DFT results

FeB-type titanium monosilicide
functional: r2SCAN
longest Ti bond length in the first coordination shell: 2.753 Å